Simulation summary

DFT (r2SCAN) run on HfSiO4, Mg migration by the interstitial mechanism, zircon-type, charge +2 (remark: this method missed its lab check) finished: migration barrier (along [0 0 1]) = 0.35 eV